First-principles data

At the r²SCAN level, Ca6MgCd3Al2 [I4mm] shows a unit cell volume of 660.5 Å³, a number of formula units Z of 2 and a volume per atom of 27.52 Å³.
At the PET-OMat-S (machine-learned potential) level, MgCoO2 [Pmc2_1, orthorhombic] (remark: not the ground state) shows a unit-cell volume (Z = 2) of 98.13 Å³.
At the r²SCAN level, HfRhCu4 [F-43m, cubic] shows a volume of the conventional unit cell of 314.2 Å³ and a number of formula units Z of 4.
According to r²SCAN, Pr2Te3O12 [P-3m1, trigonal] has a volume of the unit cell (Z = 1) of 284.6 Å³.
At the r²SCAN+rVV10 level, NaI [Fm-3m, cubic] shows a volume of the conventional unit cell of 261.8 Å³ and a number of atoms in the cell of 8.
According to GGA-PBEsol, Cd2SSe [I2_12_12_1, orthorhombic] has a unit-cell volume (32 atoms) of 846.5 Å³ and a volume per atom of 26.45 Å³.
At the MEAM (force field) level, Co5Pd3 [Amm2, orthorhombic] shows a volume of the unit cell of 201.4 Å³, a number of atoms in the cell of 16 and a volume per atom of 12.59 Å³.
At the DFT-LDA level, SnGe3Si12 [R3m] shows a volume of the conventional unit cell (hexagonal axes) of 992.5 Å³ and a number of formula units Z of 3.